First-principles data

Within r²SCAN, TlCs4I3Cl2 (space group P1) is found to have a volume of the conventional unit cell of 504.2 Å³ and a number of atoms in the cell of 10.
Within MS2, SnMgSrSe4 (space group Fdd2) is found to have a volume of the conventional unit cell of 6492 Å³ and a number of atoms in the cell of 224.
WTi (space group P4/nmm) was studied in PET-OMat-S (machine-learned potential), where its cell volume V equals 66.06 Å³ and its number of atoms in the cell equals 4.
V3OF11 (space group P1) was studied in r2SCAN+U+rVV10, where its cell volume equals 363.3 Å³ and its number of atoms in the cell equals 30.
Within r2SCAN+U, VMgBaF6 (space group P2_1/c) is found to have a volume of the unit cell of 515.2 Å³, a number of atoms in the cell of 36 and a volume per atom of 14.31 Å³.
SnCdPbSe3 (space group P3m1) was studied in GGA-PBEsol, where its cell volume equals 153.7 Å³, its number of formula units Z equals 1 and its volume per atom equals 25.62 Å³.
PtNi (space group R-3m) was studied in vdW-DF-C09, where its cell volume (hexagonal axes, 6 atoms) equals 78.71 Å³.
Within r2SCAN+rVV10, CdTlI3 (space group Pnma) is found to have a unit-cell volume (20 atoms) of 719.2 Å³.
zinc-blende CdS (space group F-43m) was studied in MACE-MPA-0+D3(BJ) (machine-learned potential), where its cell volume (Z = 4) equals 202.5 Å³.
Within SevenNet-0 (machine-learned potential), Pb2ZnCuO6 (space group R3) is found to have a cell volume (hexagonal axes) of 378.1 Å³ and a number of formula units Z of 3.
HfBa2S4 (space group P2_1/m) was studied in r2SCAN+rVV10, where its volume of the unit cell (14 atoms) equals 416.1 Å³.
Within MS-B86bl, ZrNiSi2 (space group Cmcm) is found to have a unit cell volume (Z = 4) of 232.9 Å³.
Pt3SSe5 (space group P31m) was studied in LDA (remark: doubtful: it relaxed to a cell whose proportions differ from the given one's by over 8%), where its unit cell volume (Z = 1) equals 169.2 Å³.
Within r2SCAN+D3(BJ)+SOC, TaW5 (space group C2/m) is found to have a unit-cell volume (Z = 2) of 192.3 Å³.
Within GGA-PBE, TiSiO4 (space group Cmmm) is found to have a cell volume V of 112.2 Å³ and a number of atoms in the cell of 12.
Within HSE, Sn3SeS2 (space group C2/m) is found to have a unit-cell volume of 302.8 Å³, a number of atoms in the cell of 12 and a volume per atom of 25.23 Å³.